Calculated properties

When V<sub>4</sub>W (space group R-3m) is calculated with r²SCAN, the stiffness coefficient c<sub>11</sub> is 278 GPa, the stiffness coefficient c<sub>12</sub> is 158 GPa, the stiffness coefficient c<sub>13</sub> is 150 GPa, the stiffness coefficient c<sub>33</sub> is 216 GPa, the stiffness coefficient c<sub>44</sub> is 68.8 GPa and the stiffness coefficient c<sub>14</sub> is 18.8 GPa.

We ran r2SCAN+rVV10 on C<sub>3</sub>H<sub>10</sub>BF<sub>4</sub>N (space group P2<sub>1</sub>/m) and found that its stiffness coefficient c<sub>46</sub> is -0.8 GPa.

We ran r2SCAN+U on FeHfSbO<sub>6</sub> (space group P4<sub>2</sub>nm) and found that its stiffness coefficient c<sub>11</sub> is 271 GPa, its stiffness coefficient c<sub>12</sub> is 179 GPa, its stiffness coefficient c<sub>13</sub> is 148 GPa, its stiffness coefficient c<sub>33</sub> is 431 GPa, its stiffness coefficient c<sub>44</sub> is 103 GPa and its stiffness coefficient c<sub>66</sub> is 202 GPa.

We ran r²SCAN on Ca<sub>2</sub>RuAuN (space group P4/mmm) and found that its stiffness coefficient c<sub>11</sub> is 134 GPa, its stiffness coefficient c<sub>12</sub> is 23.8 GPa, its stiffness coefficient c<sub>13</sub> is 49.7 GPa, its stiffness coefficient c<sub>33</sub> is 399 GPa, its stiffness coefficient c<sub>44</sub> is 31.7 GPa and its stiffness coefficient c<sub>66</sub> is 19.9 GPa.

When Zr<sub>5</sub>MnZn<sub>4</sub> (space group P4/mmm) is calculated with r²SCAN, the stiffness coefficient c<sub>11</sub> is 132 GPa, the stiffness coefficient c<sub>12</sub> is 96.9 GPa, the stiffness coefficient c<sub>13</sub> is 86.5 GPa, the stiffness coefficient c<sub>33</sub> is 126 GPa, the stiffness coefficient c<sub>44</sub> is 69.2 GPa and the stiffness coefficient c<sub>66</sub> is 70.8 GPa.

When Rh6SnSb (space group Fm-3m) is calculated with r²SCAN, the stiffness coefficient c<sub>11</sub> is 318 GPa, the stiffness coefficient c<sub>12</sub> is 178 GPa and the stiffness coefficient c<sub>44</sub> is 123 GPa.

We ran r2SCAN+rVV10 on K<sub>2</sub>TiTeS<sub>2</sub> (space group Cmcm) and found that its stiffness coefficient c<sub>44</sub> is 18.5 GPa, its stiffness coefficient c<sub>55</sub> is 11.9 GPa and its stiffness coefficient c<sub>66</sub> is 10.4 GPa.

When Sc<sub>4</sub>CoAg (space group F-43m) is calculated with r²SCAN, the stiffness coefficient c<sub>11</sub> is 117 GPa, the stiffness coefficient c<sub>12</sub> is 59.2 GPa and the stiffness coefficient c<sub>44</sub> is 24.4 GPa.